Computed values

| Crystal | Symmetry | Method | Result |
|---|---|---|---|
| KCuMnF6 | I-4m2 | DFT-r2SCAN | unit cell volume (18 atoms) 248.2 Å³ |
| hcp Sr | - | DFT-PBE | unit cell volume (2 atoms) 110.5 Å³; volume per atom 55.25 Å³ |
| ThO2 | Pnma | DFT-r2SCAN | unit cell volume 164.8 Å³; number of atoms in the cell 12 |
| KLiBe2H6 | I4/mmm | DFT-r2SCAN | unit cell volume 445.2 Å³; number of formula units Z 4 |
| SrHfSiO5 | C2/c | r2SCAN+rVV10 | unit cell volume 423.0 Å³; number of atoms in the cell 32 |
| MgSn3O4 | I4mm | rev-vdW-DF2 | unit cell volume 280.5 Å³; number of atoms in the cell 16; volume per atom 17.53 Å³ |
| BaAgS2 | P4/mmm | DFT-HSE06 | unit cell volume 104.3 Å³; number of atoms in the cell 4 |
| Cd4S3O | Pm-3m | DFT-PBEsol | unit cell volume 144.7 Å³; number of formula units Z 1 |
| InAlAsSb | R3m | PET-OMat-S (machine-learned potential) | unit cell volume (hexagonal axes) 356.7 Å³; number of atoms in the cell 12 |
| Hf2Ni2Sn | P42/mnm | DFT-PBEsol | unit cell volume (Z = 4) 326.6 Å³; volume per atom 16.33 Å³ |
| Co3Mn2Pd2Ni | P-4m2 | DFT-PBEsol | unit cell volume (8 atoms) 96.50 Å³ |
| SiO2 | P213 | MACE-MPA-0 (machine-learned potential) | unit cell volume 380.0 Å³; number of formula units Z 8; volume per atom 15.83 Å³ |
| SiGe | Cm | DFT-PBE | unit cell volume 367.8 Å³; number of formula units Z 8; volume per atom 22.99 Å³ |
| PbSi4C5 | R3m | PBEsol+D3 | unit cell volume (hexagonal axes, 30 atoms) 354.1 Å³ |
| LaPtAu | Pmma | r2SCAN+rVV10 | unit cell volume 403.4 Å³; number of formula units Z 6; volume per atom 22.41 Å³ |
| Zr3O2N2F2 | P-3m1 | DFT-r2SCAN | unit cell volume 103.8 Å³; number of atoms in the cell 9 |